Computed values

formula	symmetry	functional	magnetic moment [μB/formula unit]
cubic K₂AgNiF₆ (potassium silver nickel fluoride)	No. 225	PBE+U	1.0